First-principles data

r2SCAN+rVV10 gives Ba2LaPt (space group Amm2) a nearest-neighbour La–Pt distance of 2.96 Å and a nearest-neighbour Ba–Pt distance of 3.29 Å.
r2SCAN+rVV10 gives the Au-Zn-Bi compound AuZnBi (space group No. 166) a nearest-neighbour Au–Zn distance of 2.56 Å and a nearest-neighbour Au–Bi distance of 2.86 Å.
DFT (r2SCAN) gives Rb2Li2PuO4 (space group C2/m) a nearest-neighbour Li–O distance of 1.97 Å, a nearest-neighbour Pu–O distance of 2.21 Å and a nearest-neighbour Rb–O distance of 2.95 Å.
DFT (r2SCAN) predicts that the Sc-Zr-Fe compound ScZrFe2 (space group No. 123) has a nearest-neighbour Zr–Fe distance of 2.75 Å and a nearest-neighbour Sc–Fe distance of 2.88 Å.
r2SCAN+rVV10 predicts that Ba2SrThTe7 (barium strontium thorium telluride) (space group No. 44) has a closest Te–Te contact distance of 2.75 Å, a nearest-neighbour Th–Te distance of 3.17 Å, a nearest-neighbour Sr–Te distance of 3.39 Å and a nearest-neighbour Ba–Te distance of 3.45 Å.
r2SCAN+rVV10 gives As2SeSr4 (space group No. 227) a nearest-neighbour Sr–As distance of 3.08 Å and a nearest-neighbour Sr–Se distance of 3.08 Å.
DFT (r2SCAN) predicts that ordered V3W0.5Mo0.5 (space group No. 38) has a closest V–V contact distance of 2.58 Å, a nearest-neighbour V–Mo distance of 2.60 Å and a nearest-neighbour V–W distance of 2.60 Å.
DFT (r2SCAN) predicts that the Ti-Nb-Fe compound Ti3NbFe2 (space group No. 123) has a nearest-neighbour Ti–Fe distance of 2.54 Å and a nearest-neighbour Ti–Nb distance of 2.90 Å.
DFT (r2SCAN) predicts that the Ir-Pd-Zn compound IrPdZn4 (space group No. 12) has a nearest-neighbour Ir–Zn distance of 2.63 Å and a nearest-neighbour Pd–Zn distance of 2.67 Å.
DFT (r2SCAN) predicts that K2PrNpO6 (potassium praseodymium neptunium oxide) (space group No. 225) has a nearest-neighbour Np–O distance of 2.01 Å, a nearest-neighbour Pr–O distance of 2.36 Å and a nearest-neighbour K–O distance of 3.10 Å.
DFT (r2SCAN) gives ordered SrPtGa0.5Al0.5 (space group No. 72) a nearest-neighbour Pt–Al distance of 2.54 Å, a nearest-neighbour Pt–Ga distance of 2.58 Å and a nearest-neighbour Sr–Ga distance of 3.30 Å.
DFT (r2SCAN) predicts that Pd4Cu3As2 (palladium copper arsenide) (space group No. 164) has a closest Cu–Cu contact distance of 2.45 Å, a nearest-neighbour Cu–As distance of 2.50 Å, a nearest-neighbour Pd–As distance of 2.53 Å and a nearest-neighbour Pd–Cu distance of 2.66 Å.
DFT (r2SCAN) gives YFe3Si2 (yttrium iron silicide) (space group No. 194) a nearest-neighbour Fe–Si distance of 2.33 Å, a closest Fe–Fe contact distance of 2.47 Å and a nearest-neighbour Y–Si distance of 2.98 Å.
DFT (r2SCAN) gives BaAg4F12 (barium silver fluoride) (space group No. 229) a nearest-neighbour Ag–F distance of 2.11 Å and a nearest-neighbour Ba–F distance of 2.81 Å.
DFT (r2SCAN) predicts that Na2NpTiS4 (sodium neptunium titanium sulfide) (space group No. 10) has a nearest-neighbour Ti–S distance of 2.59 Å, a nearest-neighbour Np–S distance of 2.70 Å and a nearest-neighbour Na–S distance of 2.82 Å.
r2SCAN+rVV10 predicts that C6H11NO3S (space group No. 5) has a nearest-neighbour H–O distance of 0.99 Å, a nearest-neighbour H–N distance of 1.03 Å, a nearest-neighbour C–H distance of 1.09 Å, a nearest-neighbour C–O distance of 1.23 Å and a nearest-neighbour C–S distance of 1.81 Å.